rock-salt SmO by PBE → cell volume 127.7 Å³, number of atoms in the cell 8
orthorhombic strontium hydroxide iodide (Pnma) by r2SCAN+rVV10 → cell volume 346.9 Å³, number of atoms in the cell 16, volume per atom 21.68 Å³